DFT results

Task: estimate the r²SCAN result for Hf2NiAl3 (P63/mmc).
Answer: Hf-site μ_spin magnitude (incl. SOC) 0.33 μB, Ni-site μ_spin magnitude (incl. SOC) 0.18 μB and total spin mag. moment incl. SO coupling 1.33 μB per formula unit

Q: What does r2SCAN+rVV10 give for C₈H₃BrO₄Zn (P2₁/c, monoclinic)?
A: The m*_DOS (electrons) is 7.1 m0, the 300 K effective density of conduction-band states N_C is 4.8e+20 per cm³, the E_CB2 − E_CB1 is 0.00 eV, the m_h is 3.6 m0, the density of states effective mass of holes is 4.3 m0 and the effective valence band density of states (300 K) is 2.2e+20 per cm³.

Task: estimate the r2SCAN+rVV10 result for a-Al₀.₅₅Hf₀.₄₅O₀.₈₂₇N₀.₅₉₉ (remark: a learned potential made the glass).
Answer: Cahill-Pohl minimum thermal conductivity at room temperature 1.1 W m-1 K-1, high-temperature amorphous limit of thermal conductivity (Cahill–Pohl) 1.3 W m-1 K-1, longitudinal speed of sound 5.74 km s⁻¹ and transverse sound velocity v_t 3.09 km s⁻¹

Q: What does r²SCAN give for Y₄AsS₂ (Cmcm, orthorhombic)?
A: The calculated bandgap energy is 0.00 eV.

Q: What does r²SCAN give for Ta₃Nb₄In (P4/mmm, tetragonal)?
A: The calculated band gap including spin-orbit coupling is 0.00 eV.

Task: estimate the r²SCAN result for Pd9AuZn2 (P4/mmm).
Answer: volume-normalized absorption cross section of a small nanosphere in water (400–700 nm) 19 μm²/μm³ and volume-normalized absorption cross section of a small nanosphere in water (700–1350 nm) 3.9 μm²/μm³

Task: estimate the r2SCAN+SOC result for B substituting for C (site 2 of 5) in Zr2Ta2MoC5 (Imm2) (1 in 15) (remark: doubtful: it includes the strain energy of another functional's geometry).
Answer: ΔE_sub 0.10 eV

Q: What does r2SCAN+rVV10 shifted to the HSE06 gap give for SmTeI (Pmmn) (remark: 4f levels left out)?
A: The calculated onset–gap separation (E_onset − E_gap) is 0.67 eV, the photon energy at which the direct absorption coefficient reaches 10 μm⁻¹ is 2.87 eV, the linear absorption coefficient (direct transitions, 589 nm) is 0.00 per μm and the theoretical maximum power conversion efficiency of a 0.5 μm thick solar cell from direct absorption is 7.4 %.

Q: What does r²SCAN give for a (010) slab of Gd₂Zn(SO₄)₂(TeO₃)₂ (P-1, triclinic) (outermost layer O, subsurface O and OTe, from the bulk band edges)?
A: The surface ionization potential is 7.46 eV.

Task: estimate the GGA-PBEsol result for MgZn₃SeTe₂S (Pm, monoclinic).
Answer: polycrystalline shear modulus in the Voigt-Reuss-Hill approximation 21.59 GPa, Young's modulus (Voigt–Reuss–Hill average) 56.88 GPa, ν_VRH 0.317, longitudinal sound velocity v_l (polycrystalline) 4.093 km s⁻¹ and polycrystalline transverse sound velocity 2.117 km s⁻¹

Q: What does r2SCAN+rVV10 give for KBiP₂S₇ (P2₁/c, monoclinic)?
A: The 3p orbital population per S atom (occupied states) is 4.6 and the barycentre of the filled part of the S 3p band referenced to the valence band edge E_v is -2.14 eV.

Task: estimate the r²SCAN result for Al₂(B₃O₇)(OH) (Pnma, orthorhombic).
Answer: d_NN(H–O) 0.97 angstrom, d_NN(B–O) 1.33 angstrom and d_NN(Al–O) 1.75 angstrom